First-principles data

compound	symmetry	functional	energy above hull [meV/atom]	cohesive energy [eV/atom]	states at Fermi level [per eV per atom]	unenhanced Sommerfeld coefficient [mJ/(mol K²)]	density [g/cm³]	formation energy with spin-orbit coupling [eV/atom]
tetragonal La₂Ir₂Pt₂P₃	I-4m2, no. 119	r2SCAN meta-GGA	0.0	6.10	0.43	9.18	11.54	-1.231
monoclinic Y₂ScTe₄	C2/m, no. 12	r2SCAN+rVV10	23	4.86	0.24	3.92	5.50	-1.575